Calculations on Al₂S₄Te (space group C2/m, no. 12) with HSE06+D3 yield a shortest distance from Al to its first shell of neighbours of 2.195 Å and a longest distance from Al to its first shell of neighbours of 2.308 Å.